Within GW (G0W0 from r2SCAN), orthorhombic MgCrVO4 (Imma) is found to have a magnitude of the valence-band-edge exchange splitting of 1.03 eV, an abs(E_CBM↑ − E_CBM↓) of 1.00 eV, a quasiparticle renormalization factor Z at the VBM of 0.62 and a QP renormalization factor Z_CBM of 0.63.